{"formula": "(HBr)(HI)", "sg": "Cm, No. 8", "xc": "r2SCAN+rVV10", "electron density of states mass [m_e]": 0.81, "effective density of conduction states at 300 K [per cm³]": 1.8e+19, "distance to the next conduction band [eV]": 0.63, "hole mass [m_e]": 1.2, "hole density of states mass [m_e]": 1.8, "effective density of valence states at 300 K [per cm³]": 6e+19}